Simulation summary

With PET-OMat-S+D3(BJ) (machine-learned potential), we obtain for Cs4Ca4AsPSb2 in Aem2, No. 39 a conventional cell volume of 1846 Å³, a number of formula units Z of 4 and a volume per atom of 38.46 Å³.

Calculations on LiMnBiO in Pmma with DFT-r2SCAN yield a conventional cell volume (8 atoms) of 140.9 Å³ and a volume per atom of 17.61 Å³.

Calculations on Mg2RhIn in I-4m2 with DFT-r2SCAN yield a conventional cell volume of 140.2 Å³ and a number of formula units Z of 2.

With r²SCAN+rVV10, we obtain for Tl3NbS4 in I-43m a conventional cell volume (16 atoms) of 445.5 Å³ and a volume per atom of 27.84 Å³.

Calculations on CsGeS3 in P-1, No. 2 with PET-OMat-S (machine-learned potential) yield a conventional cell volume of 310.5 Å³ and a number of atoms in the cell of 10.

Calculations on SnSSe in Cm, No. 8 with PBE+D3(BJ) yield a conventional cell volume of 720.5 Å³, a number of formula units Z of 10 and a volume per atom of 24.02 Å³.

With GFN1-xTB (tight binding), we obtain for Ga4SbAs3 in Cm, No. 8 a conventional cell volume of 404.5 Å³ and a number of formula units Z of 2.

With DFT-PBEsol, we obtain for Nb2WCN2 in Pm, No. 6 a conventional cell volume of 63.59 Å³, a number of atoms in the cell of 6 and a volume per atom of 10.60 Å³.

With DFT-PBE, we obtain for Mg2ZrGeO6 in R3, No. 146 a conventional cell volume (hexagonal axes) of 333.0 Å³ and a number of atoms in the cell of 30.

Calculations on InAl2N2As in P3m1, No. 156 with SevenNet-l3i5 (machine-learned potential) yield a conventional cell volume (Z = 1) of 96.44 Å³.

Calculations on Rh2Cu in I4/mmm with TM yield a conventional cell volume (Z = 2) of 78.47 Å³.

With DFT-r2SCAN, we obtain for HfAgF6 in R-3 a conventional cell volume (hexagonal axes, 24 atoms) of 363.3 Å³ and a volume per atom of 15.14 Å³.

Calculations on ScB3N4 in P-6m2, No. 187 with rev-vdW-DF2 yield a conventional cell volume (8 atoms) of 86.17 Å³ and a volume per atom of 10.77 Å³.

Calculations on LaCuO3 in R-3c, No. 167 with DFT (LDA) yield a conventional cell volume (hexagonal axes, Z = 6) of 333.9 Å³ and a volume per atom of 11.13 Å³.

Calculations on strontium orthostannate in P4_2/ncm, No. 138 with DFT-r2SCAN yield a conventional cell volume of 416.6 Å³, a number of formula units Z of 4 and a volume per atom of 14.88 Å³.

Calculations on Rh2FeAl in P4/mmm with DFT-r2SCAN yield a conventional cell volume (4 atoms) of 53.24 Å³.

Calculations on Ti2MoPd in P4/mmm, No. 123 with DFT-HSE06 yield a conventional cell volume (4 atoms) of 62.32 Å³ and a volume per atom of 15.58 Å³.

Calculations on quaternary Heusler MnFeCoGa in F-43m, No. 216 with DFT-r2SCAN yield a conventional cell volume (16 atoms) of 194.1 Å³.

With DFT-PBE, we obtain for HoZrS2 in R-3m a conventional cell volume (hexagonal axes) of 230.3 Å³ and a number of atoms in the cell of 12.

With DFT-PBEsol, we obtain for YPdHg in P-62m a conventional cell volume of 187.1 Å³, a number of formula units Z of 3 and a volume per atom of 20.79 Å³.

With DFT-PBEsol, we obtain for HfZrWIr in F-43m a conventional cell volume of 277.9 Å³ and a number of atoms in the cell of 16.

With DFT-HSE06, we obtain for Li3AgNb4O12 in Im-3, No. 204 a conventional cell volume of 432.0 Å³, a number of atoms in the cell of 40 and a volume per atom of 10.80 Å³.

Calculations on BaGaGeH in P3m1, No. 156 with DFT-r2SCAN yield a conventional cell volume of 85.69 Å³, a number of formula units Z of 1 and a volume per atom of 21.42 Å³.

With SCAN+rVV10, we obtain for AuCd2GaTe4 in I-42m, No. 121 a conventional cell volume of 504.5 Å³ and a number of formula units Z of 2.

With PET-MAD-S 1.6+D3(BJ) (machine-learned potential), we obtain for In3GaTeSe2S in P2/m, No. 10 a conventional cell volume of 460.8 Å³, a number of formula units Z of 2 and a volume per atom of 28.80 Å³.

With LAK, we obtain for zinc blende gallium phosphide in F-43m, No. 216 a conventional cell volume (Z = 4) of 168.0 Å³.

Calculations on Zr3AlC2 MAX phase with DFT-r2SCAN yield a conventional cell volume of 192.0 Å³ and a number of atoms in the cell of 12.

With SG4, we obtain for In6P3AsSb2 in P3m1, No. 156 a conventional cell volume of 344.0 Å³ and a number of formula units Z of 1.

With PET-OMAD-S (machine-learned potential), we obtain for monoclinic zirconium molybdate in C2/c, No. 15 a conventional cell volume of 568.3 Å³ and a number of formula units Z of 4.

With DFT-PBEsol, we obtain for Hf2TiPd4P4 in Pm, No. 6 a conventional cell volume (11 atoms) of 172.6 Å³.

Calculations on K2BaMnBr6 in P-3m1, No. 164 with DFT-HSE06 yield a conventional cell volume of 411.2 Å³ and a number of formula units Z of 1.

With HSE06+D3, we obtain for Ba2SiTe4 in P21/m a conventional cell volume of 487.9 Å³ and a number of atoms in the cell of 14.